DFT results

compound; space group; theory; remark; result
ErCu3Ni4O12; Im-3, cubic; r²SCAN; -; unit cell volume (Z = 2) 364.0 Å³
MgCdSSe; Cm; GGA-PBEsol; -; "unit cell volume (16 atoms) 404.9 Å³; volume per atom 25.30 Å³"
W; Im-3m; spline MEAM (force field); -; unit cell volume (2 atoms) 32.41 Å³
La2CrFeO6; Fm-3m; PET-OMat-S (machine-learned potential); not the ground state; unit cell volume (40 atoms) 488.5 Å³
calcium metaphosphate; C2/m, monoclinic; HSE; -; "cell volume V (Z = 2) 240.4 Å³; volume per atom 13.35 Å³"
MnP-type PdSi; Pnma; GGA-PBE; -; "volume of the conventional unit cell 121.2 Å³; number of formula units Z 4"
SnGeO4; Cmmm, orthorhombic; r²SCAN; -; "unit cell volume 128.0 Å³; number of formula units Z 2; volume per atom 10.67 Å³"
Y3Co7Ru2; R-3m, rhombohedral; HSE; -; volume of the unit cell (hexagonal axes, Z = 3) 590.0 Å³
Lu5BiSe4; Immm, orthorhombic; r²SCAN; -; "unit cell volume 472.0 Å³; number of formula units Z 2; volume per atom 23.60 Å³"
Ta2PtAl3; P63/mmc; r²SCAN; -; "unit cell volume 184.7 Å³; number of formula units Z 2"
Pr5Th3N8; R-3m, rhombohedral; r²SCAN; -; cell volume (hexagonal axes, Z = 3) 842.4 Å³
Ca4Ag16BiSb3; P-43m, cubic; HSE; -; volume of the unit cell (24 atoms) 516.4 Å³
TlAlPAs; R3m, rhombohedral; GGA-PBE; -; "cell volume V (hexagonal axes) 311.8 Å³; number of formula units Z 3; volume per atom 25.98 Å³"
CoAu2Te5; P21/m, monoclinic; r²SCAN+rVV10; -; "conventional cell volume 798.7 Å³; number of formula units Z 4"
NaEu(CO3)2; R-3, rhombohedral; r²SCAN; -; "unit cell volume (hexagonal axes) 372.0 Å³; number of formula units Z 3"
Cd5MgS3Se3; P3m1, trigonal; r²SCAN; -; unit cell volume (12 atoms) 320.1 Å³
ReNiRu2; Cmcm, orthorhombic; r²SCAN; -; unit cell volume (16 atoms) 208.2 Å³
Hf3Zr3FeSb2; P-62m, hexagonal; r²SCAN; -; "conventional cell volume (Z = 1) 188.0 Å³; volume per atom 20.89 Å³"
Zr2Te; C2/m, monoclinic; r²SCAN+D3(BJ); -; "volume of the conventional unit cell 591.8 Å³; number of formula units Z 8"
CsClI6; R-3m; LDA; -; "conventional cell volume (hexagonal axes) 996.6 Å³; number of atoms in the cell 24"
MnTaNb; P3m1, trigonal; MACE-MPA-0 (machine-learned potential); -; "volume of the unit cell 46.64 Å³; number of formula units Z 1"
Sr3ScAs3; Pnma, orthorhombic; r²SCAN+rVV10; -; "conventional cell volume 825.2 Å³; number of atoms in the cell 28"
titanium dioxide; P63/mmc, hexagonal; GGA-PBEsol; -; "cell volume V 290.4 Å³; number of atoms in the cell 12"
Fe2As2O7; P21/c, monoclinic; MACE-MPA-0 (machine-learned potential); doubtful: it relaxed to a cell whose proportions differ from the given one's by over 8%; unit cell volume (44 atoms) 572.9 Å³